Computed values

- cubic strontium nickel molybdate: r²SCAN+U cell volume 488.8 Å³, number of atoms in the cell 40, volume per atom 12.22 Å³
- NbZrHf2O8 (Pmm2): PBE volume of the conventional unit cell 134.2 Å³, number of atoms in the cell 12
- Nb2CO2 (R-3m): r²SCAN+D3(BJ) conventional cell volume (hexagonal axes) 178.1 Å³, number of formula units Z 3, volume per atom 11.87 Å³
- Ba3Ga2O6 (I4/mmm): PBEsol conventional cell volume 333.9 Å³, number of formula units Z 2
- scheelite-type uranium(IV) silicate: MACE-MPA-0 (machine-learned potential) volume of the unit cell (Z = 4) 276.5 Å³
- ordered Cd0.6Hg0.4S0.6Te0.4 (I-4m2): PBEsol volume of the conventional unit cell (20 atoms) 571.0 Å³
- Mo2W (I4/mmm): PBEsol unit cell volume (Z = 2) 92.81 Å³
- AgRaSF (P4/nmm): rSCAN cell volume (8 atoms) 178.3 Å³
- Zn5Ga2Ag (I4/mmm): HSE03 conventional cell volume (16 atoms) 258.2 Å³
- CuBaBr4 (I-4m2): r²SCAN+rVV10 cell volume 431.5 Å³, number of formula units Z 2
- Li5NS (P63/mmc): r²SCAN+rVV10 cell volume (Z = 2) 156.7 Å³
- BaIr2Ni (R3m): PBEsol unit cell volume (hexagonal axes) 264.5 Å³, number of atoms in the cell 12, volume per atom 22.04 Å³
- cubic perovskite rubidium tin iodide: r2SCAN volume of the conventional unit cell 241.2 Å³, number of atoms in the cell 5, volume per atom 48.25 Å³
- HfLa2O2N2 (Pbam): r2SCAN unit cell volume (14 atoms) 211.8 Å³, volume per atom 15.13 Å³
- CdMn5Se (P4/mmm): PET-OMat-S (machine-learned potential) cell volume V 112.4 Å³, number of formula units Z 1, volume per atom 16.05 Å³
- ordered Si0.5Ge0.5 (Ama2): GFN1-xTB (tight binding) conventional cell volume (16 atoms) 369.7 Å³
- Zr3Se2Te4 (P3m1): PBE+D3(BJ) volume of the conventional unit cell 243.6 Å³, number of atoms in the cell 9, volume per atom 27.06 Å³
- ordered Ge0.25Si0.75 (P2/m): optB88-vdW volume of the unit cell (8 atoms) 169.6 Å³
- TeSbBr (P3m1): r²SCAN+D4 volume of the conventional unit cell 100.5 Å³, number of atoms in the cell 3, volume per atom 33.49 Å³
- AlGe2Sb (I-42d): PBEsol cell volume V (Z = 4) 420.5 Å³
- chalcopyrite BeGeP2: r2SCAN volume of the unit cell 279.5 Å³, number of atoms in the cell 16
- Cu9Mn3Sc2As7 (P-6): r2SCAN conventional cell volume (21 atoms) 317.7 Å³, volume per atom 15.13 Å³
- BiSr6Na2SbO12 (R-3): SevenNet-0+D3(BJ) (machine-learned potential) unit cell volume (hexagonal axes, 66 atoms) 992.2 Å³
- Ga4As3Sb (Pmm2): r2SCAN volume of the conventional unit cell 193.6 Å³, number of formula units Z 1
- WZn3PrN5 (P21/c): r2SCAN unit cell volume 546.8 Å³, number of formula units Z 4
- Cs2ZnCl5 (P4/mmm): HSE06 cell volume 265.1 Å³, number of formula units Z 1, volume per atom 33.14 Å³
- PtHg2 (Fm-3m): PBE cell volume V (12 atoms) 278.5 Å³
- TcPb2F8 (C2/m): r2SCAN volume of the conventional unit cell 360.6 Å³, number of atoms in the cell 22, volume per atom 16.39 Å³
- InBrCl2 (P1): r²SCAN+D3(BJ) unit-cell volume (Z = 2) 226.6 Å³
- Cu6CaSi2 (P4/mmm): r2SCAN unit-cell volume (Z = 1) 126.4 Å³
- zinc-blende tantalum carbide: PBE unit-cell volume (8 atoms) 112.9 Å³, volume per atom 14.11 Å³
- NiAs-type PbPt: HSE06 unit cell volume 88.40 Å³, number of atoms in the cell 4